DFT results

Rb3Pr3P4S16 (P-1, triclinic) by r²SCAN+rVV10 => average Bader charge of Rb 0.86 e, average Bader charge of Pr 1.98 e, average Bader charge of P 1.62 e, average Bader charge of S -0.94 e
Sr3Pt3Ge (C2/m, monoclinic) by r²SCAN => average Bader charge of Sr 1.35 e, average Bader charge of Pt -1.40 e, average Bader charge of Ge 0.15 e
C18H17N3O (P21/m) by r²SCAN+rVV10 => average Bader charge of C 0.21 e, average Bader charge of H 0.09 e, average Bader charge of O -1.27 e, average Bader charge of N -1.31 e
RbK2Bi (P-6m2, hexagonal) by r²SCAN+rVV10 => average Bader charge of Rb 0.66 e, average Bader charge of K 0.70 e, average Bader charge of Bi -2.05 e
Nb6Mo5Ru (Immm, orthorhombic) by r²SCAN => average Bader charge of Nb 0.69 e, average Bader charge of Mo -0.56 e, average Bader charge of Ru -1.34 e
NiV2Te4 (C2/m, monoclinic) by r²SCAN => average Bader charge of Ni 0.36 e, average Bader charge of V 1.12 e, average Bader charge of Te -0.65 e
Cs2KAmCl6 (Fm-3m, cubic) by r²SCAN+rVV10 => average Bader charge of Cs 0.90 e, average Bader charge of K 0.84 e, average Bader charge of Am 2.00 e, average Bader charge of Cl -0.77 e
K3SrCe2S6 (C2/m, monoclinic) by r²SCAN+rVV10 => average Bader charge of K 0.81 e, average Bader charge of Sr 1.52 e, average Bader charge of Ce 1.96 e, average Bader charge of S -1.31 e